Computed values

Y3ZrO6 (R-3)
functional: HSE06 with spin-orbit coupling
calculated band gap: 0.45 eV